Computed values

crystal & space group & method & mean Bader basin volume (Cs) [Å³] & mean Bader basin volume (U) [Å³] & mean Bader basin volume (Se) [Å³] \\
\hline
Cs5USe5 & C2/m & r²SCAN+rVV10 & 38.4 & 20.8 & 41.4 \\